Computed values

AlZnTi in P6₃/mmc, hexagonal was studied in hybrid DFT (HSE06), where its mean atomic volume equals 15.4 Å³ per atom.
Within DFT (r2SCAN), cubic BaSnO3 in Pm-3m is found to have a theoretical energy band gap of 1.56 eV. When it is measured, the band gap is 3.1 eV (perovskite).
LiNO₃ in R3̄c, rhombohedral was studied in DFT (r2SCAN), where its bulk modulus B equals 46 GPa. As measured, it has a bulk modulus of 40 GPa.
Holes in Ag2GeF6 in P21/c was studied in r2SCAN + spin-orbit coupling (remark: The holes are so heavy that they may hop rather than move in bands, which the calculation assumes), where its largest ratio of power factor to scattering time at 300 K equals 5.9 ×10¹⁰ W/(m K² s), its largest ratio of power factor to scattering time at 600 K equals 5.2 ×10¹⁰ W/(m K² s) and its largest ratio of power factor to scattering time at 900 K equals 4.3 ×10¹⁰ W/(m K² s).
A V_O center in HfAs₂O₇ in P2₁/c, monoclinic (site 4e at 0.46 0.07 0.36, in the growth that favours it most) was studied in r2SCAN with HSE06 band edges (remark: further charges may be stable), where its formation energy ΔEf with the Fermi level at the center of the bandgap equals 1.10 eV.
Conduction electrons in Al₅W in P6₃22, hexagonal was studied in HSE06 + spin-orbit coupling, where its Seebeck coefficient S at T = 900 K and doping concentration 1e+20 cm⁻³ equals -2 uV/K and its Seebeck coefficient S at T = 900 K and doping concentration 1e+21 cm⁻³ equals -3 uV/K.
Within DFT (r2SCAN), Ta₅Sb₄ in I4/m, tetragonal is found to have a Drude plasma energy of 2.9 eV, a root mean square electron velocity on the Fermi surface of 0.40 ×10⁶ m/s, a spin-summed density of states at the Fermi energy of 0.42 per eV per atom, a total e–ph coupling constant of 0.36, a transport electron-phonon coupling constant of 0.36 and a phonon energy at which the cumulative transport electron-phonon coupling reaches half its total of 12 meV.
Au₂Ca in P6/mmm, hexagonal was studied in DFT (r2SCAN), where its reflectivity at 450 nm equals 44 %, its reflectivity at 550 nm equals 56 %, its reflectivity at 633 nm equals 50 % and its reflectivity at 650 nm equals 49 %.
Within DFT (r2SCAN), Au₃La₂Sb in Pmm2, orthorhombic is found to have an Au–Au nearest-neighbor distance of 2.71 angstrom, an Au–Sb nearest-neighbor distance of 2.73 angstrom and a La–Au nearest-neighbor distance of 3.31 angstrom.
Zn₃Cu₂Pd₂ in C2/m, monoclinic was studied in DFT (r2SCAN), where its average partial charge on palladium by Bader partitioning equals -0.52 e, its average partial charge on copper by Bader partitioning equals -0.02 e and its average partial charge on zinc by Bader partitioning equals 0.36 e.
Ti₂PoO₆ in Pnma, orthorhombic was studied in r2SCANh, where its E_f equals -2.59 eV/atom.
Within DFT (r2SCAN), HgAg₂O₂ in P4₃2₁2, tetragonal is found to have a magnetization M of 0.00 μ_B/atom.